DFT (PBEsol) predicts that nickel germanide (NiGe2) in #64 has a volume of the unit cell (24 atoms) of 352.6 Å³ and a volume per atom of 14.69 Å³.
DFT (PBEsol) predicts that cesium aluminum selenide (CsAlSe2) in #40 has a unit cell volume of 594.7 Å³ and a number of atoms in the cell of 16.
r2SCAN+rVV10 predicts that 2H-CrS2 has a unit-cell volume of 98.40 Å³ and a number of formula units Z of 2.
r2SCAN+rVV10 gives Sr2SnBiAs in P21/m a cell volume (Z = 2) of 348.2 Å³ and a volume per atom of 34.82 Å³.
hybrid DFT (HSE06) gives yttrium neptunium hydride (YNp3H8) in #221 (remark: doubtful: the cells may be in different spin or electronic states, so their differences needn't come from the stated change) a cell volume V (Z = 1) of 151.5 Å³.
DFT (PBE) gives samarium oxide (Sm2O3) in #164 a unit-cell volume of 74.95 Å³, a number of atoms in the cell of 5 and a volume per atom of 14.99 Å³.
MACE-MPA-0 (machine-learned potential) gives yttrium aluminum germanide (YAl2Ge2) in #164 a conventional cell volume of 105.3 Å³ and a number of formula units Z of 1.
DFT (PBEsol) gives ordered Al0.75Ga0.25As in #215 a volume of the unit cell of 183.9 Å³ and a number of atoms in the cell of 8.
DFT (PBEsol) gives cadmium zinc mercury telluride (Cd4ZnHgTe6) in #6 a unit cell volume (Z = 1) of 399.4 Å³.
DFT (PBEsol) predicts that NaLaHfTiO6 in #216 has a volume of the unit cell of 497.5 Å³ and a number of formula units Z of 4.
r2SCAN+D3(BJ) gives Ca3MgN in Pm-3m a cell volume of 123.2 Å³ and a number of atoms in the cell of 5.
DFT (r2SCAN) gives potassium silver fluoride (K2Ag2F9) in #12 a cell volume V (Z = 2) of 407.7 Å³ and a volume per atom of 15.68 Å³.
DFT (r2SCAN) gives Mo5Ge3 in I4/mcm a cell volume V of 481.0 Å³ and a number of formula units Z of 4.
DFT (PBEsol) gives ThCr2Si2-type LaCo2P2 in #139 a unit cell volume (Z = 2) of 153.8 Å³ and a volume per atom of 15.38 Å³.
MACE-MPA-0 (machine-learned potential) gives intermetallic LaZn5 in #191 a unit cell volume (Z = 1) of 109.9 Å³ and a volume per atom of 18.32 Å³.
r2SCAN+rVV10 predicts that TiTeSe in #11 has a unit cell volume (Z = 2) of 151.0 Å³.
HSE06+D3(BJ) gives S in #136 a unit cell volume (4 atoms) of 86.28 Å³ and a volume per atom of 21.57 Å³.
r2SCAN+SOC gives intermetallic SrIrCuZn in #160 a unit-cell volume (hexagonal axes, Z = 3) of 255.3 Å³.
r2SCAN+D4 predicts that lithium telluride (Li3Te2) in #164 has a unit cell volume (5 atoms) of 116.9 Å³.
DFT-LDA predicts that rock-salt ZnSe has a volume of the conventional unit cell of 140.9 Å³ and a number of atoms in the cell of 8.
DFT (r2SCAN) gives Hg2Zn4SeTe5 in #156 a unit cell volume (12 atoms) of 357.4 Å³.
PET-OMat-S (machine-learned potential) gives AuIn4 in I41/a a cell volume (Z = 4) of 513.0 Å³ and a volume per atom of 25.65 Å³.
PBE+U gives europium calcium zinc germanide (EuCa4Zn5Ge5) in #156 a unit cell volume of 343.5 Å³ and a number of formula units Z of 1.
DFT (r2SCAN) gives ZnSO4 in Pnma a volume of the unit cell of 274.1 Å³ and a number of atoms in the cell of 24.